We ran PET-MAD-S 1.6 (machine-learned potential) on TiWSi4 (Amm2) and found that its unit cell volume (Z = 2) is 165.1 Å³.
When Na<sub>2</sub>Mg<sub>5</sub>P<sub>4</sub>O<sub>16</sub> (P-1) is calculated with r2SCAN, the unit cell volume is 302.1 Å³, the number of formula units Z is 1 and the volume per atom is 11.19 Å³.
When B1 LaS is calculated with r2SCAN, the unit-cell volume is 203.6 Å³ and the number of formula units Z is 4.
We ran r2SCAN+rVV10 on Sr<sub>4</sub>OI<sub>6</sub> (P6<sub>3</sub>mc) and found that its unit cell volume is 765.2 Å³, its number of formula units Z is 2 and its volume per atom is 34.78 Å³.
We ran SOGGA on Ni<sub>3</sub>CeB<sub>2</sub> (P6/mmm) and found that its unit cell volume is 65.89 Å³, its number of formula units Z is 1 and its volume per atom is 10.98 Å³.
When Ga2Te5 (I4/m) is calculated with PBEsol, the volume of the conventional unit cell (14 atoms) is 421.9 Å³ and the volume per atom is 30.14 Å³.
When AgGaGeSeS3 (P1) is calculated with PBEsol, the unit-cell volume (7 atoms) is 158.9 Å³.
We ran vdW-DF3-opt2 on HfSb (Cmcm) and found that its unit cell volume is 543.8 Å³, its number of formula units Z is 12 and its volume per atom is 22.66 Å³.
We ran PBE on rock-salt MgO and found that its unit cell volume is 76.94 Å³ and its number of formula units Z is 4.
When Cd4BeIn2Te8 (I-4m2) is calculated with r2SCAN+rVV10, the conventional cell volume is 987.0 Å³, the number of formula units Z is 2 and the volume per atom is 32.90 Å³.
When Lu<sub>3</sub>Li<sub>2</sub>NaS<sub>6</sub> (C2/m) is calculated with vdW-DF-C09, the volume of the conventional unit cell (24 atoms) is 472.8 Å³.
We ran MACE-MPA-0 (machine-learned potential) on α-Sr2VO4 (I4/mmm) and found that its unit cell volume (14 atoms) is 192.4 Å³ and its volume per atom is 13.74 Å³.
We ran MS0 on InAlSc<sub>2</sub> (Fm-3m) and found that its volume of the conventional unit cell is 335.8 Å³ and its number of formula units Z is 4.
When MnPbO<sub>4</sub> (Pbcn) is calculated with r2SCAN+U, the conventional cell volume is 275.5 Å³, the number of formula units Z is 4 and the volume per atom is 11.48 Å³.
We ran PET-MAD-S 1.6 (machine-learned potential) on Na<sub>3</sub>IF<sub>2</sub> (P-3m1) and found that its unit cell volume is 110.7 Å³ and its number of atoms in the cell is 6.
We ran MEAM (force field) on PtNi (Pm-3m) and found that its conventional cell volume (2 atoms) is 25.58 Å³ and its volume per atom is 12.79 Å³.
We ran r2SCAN on W<sub>3</sub>VC<sub>3</sub> (P3m1) and found that its unit cell volume (Z = 1) is 76.51 Å³.
When Sn<sub>4</sub>Cu<sub>5</sub>Ni<sub>2</sub>Sb<sub>4</sub> (P-3m1) is calculated with r2SCAN, the unit cell volume (15 atoms) is 285.0 Å³.
When TiMgCs<sub>2</sub>Si<sub>2</sub> (P-4m2) is calculated with r2SCAN, the unit cell volume (6 atoms) is 188.8 Å³.
We ran GFN1-xTB (tight binding) on BN (P-6m2) and found that its cell volume (Z = 2) is 37.04 Å³.
We ran r2SCAN+rVV10 on BiMgK (P4/nmm) and found that its conventional cell volume (Z = 2) is 197.9 Å³.
We ran WC on ZnBa<sub>2</sub>AsP (Ima2) and found that its unit-cell volume (20 atoms) is 576.0 Å³ and its volume per atom is 28.80 Å³.
We ran PBEsol on Ga<sub>2</sub>AlFe<sub>9</sub> (Immm) and found that its volume of the unit cell is 272.7 Å³, its number of atoms in the cell is 24 and its volume per atom is 11.36 Å³.
When Co<sub>2</sub>Ba<sub>2</sub>OSe<sub>2</sub>F<sub>2</sub> (I4/mmm) is calculated with SevenNet-l3i5 (machine-learned potential), the volume of the unit cell is 349.0 Å³ and the number of formula units Z is 2.